TiO(SeO<sub>4</sub>) (P2<sub>1</sub>/c) (gap: HSE06) was studied in the Bethe-Salpeter equation (on r²SCAN's bands), where its binding energy of the lowest singlet exciton by the Bethe-Salpeter equation equals 1.908 eV, its height of the first bright exciton above the lowest singlet equals 968 meV, its separation of the lowest singlet from the first that isn't dark equals 2 meV, its total oscillator strength of the first bright exciton equals 0.35 per nm³, its best-polarised oscillator strength of the first bright exciton equals 1.0 per nm³ and its height of the lowest singlet exciton above the lowest triplet equals 167.3 meV.

Within GGA-PBE, rock-salt NaCl (Fm-3m) is found to have an elastic constant C44 of 12.38 GPa, a Poisson's ratio (Hill average) of 0.249, a longitudinal speed of sound in a polycrystal of 4.515 km/s, a transverse speed of sound in a polycrystal of 2.611 km/s and an elastic Debye temperature of 303.0 K. In experiments on it, the C44 is 12.8 GPa (293 K), the Poisson's ratio is 0.24 (Voigt average from experimental elastic constants), the longitudinal speed of sound is 4.51 km/s (halite), the transverse speed of sound is 2.65 km/s (halite) and the Debye temperature is 308 K (calorimetric, from low-temperature specific heat).

Within rSCAN, the (110) face of Si (H-terminated 3.8 Å slab) is found to have a calculated smallest direct gap of 2.385 eV. When bulk Si (diamond, Fd-3m) is measured, the smallest direct gap is 3.4 eV (approximate).

Within learned potential, on a structure that it relaxed and DFT didn't, the (10-1) face of CrFeP<sub>2</sub> (P2<sub>1</sub>/m) is found to have an adsorption energy of C by a learned potential, which relaxed the structure of 2.86 eV, an adsorption energy of O by a learned potential, which relaxed the structure of -0.44 eV and an adsorption energy of C less that of O by a learned potential, which relaxed the structure of 3.29 eV.

Li<sub>5</sub>CuO<sub>3</sub> (C2/m) was studied in r²SCAN, where its volume equals 9 Å³/atom.

Sr<sub>2</sub>HfGeO<sub>6</sub> (I4/m) was studied in r²SCAN, where its net magnetic moment equals 0.0 μB/atom.

Within r²SCAN, ScWRe<sub>2</sub>B<sub>2</sub> (P-62m) (ISPIN = 1) is found to have a bulk modulus of 286 GPa.

SnSi<sub>2</sub>Ge<sub>3</sub> (Imm2) (-1.2% equibiaxial strain in (001)) was studied in MACE-MPA-0 (machine-learned potential), where its lowest optical phonon at the zone centre (negative if imaginary) equals 74.85 cm⁻¹.

Tl<sub>4</sub>GeS<sub>4</sub> (Cc) was studied in r²SCAN+rVV10, where its formation energy equals -0.5 eV/atom.

Within r²SCAN+D3, GdBi<sub>3</sub>O<sub>4</sub>Cl<sub>4</sub> (Pmm2) is found to have a net magnetic moment of 0.0 μB/atom.

Ba<sub>2</sub>SrW<sub>2</sub>O<sub>9</sub> (P-1) was studied in GGA-PBEsol, where its net magnetic moment equals 0.0 μB/atom.

Pt3B12S8 (R-3m) was studied in HSE06, where its calculated band gap equals 0.7 eV.